With r²SCAN, we obtain for Hg3STe2 [C2] (C2-type order, 48% pairs of dissimilar atoms) (remark: doubtful: a label or description may not fit the structure that was computed) a relative energy vs. the C2 ordering with 38% heteroatomic pairs of 7.239 meV atom⁻¹.